{"formula": "Fe2SnPb", "sg": "No. 44", "xc": "DFT (PBEsol)", "ΔE_mix vs. P6/mmm FeSn and P6/mmm FePb [meV/atom]": 10.07, "VRH Poisson's ratio": 0.269, "longitudinal sound velocity vl (polycrystalline) [km/s]": 4.004, "isotropic aggregate VS [km/s]": 2.252, "elastic Debye temperature θD [K]": 284.0}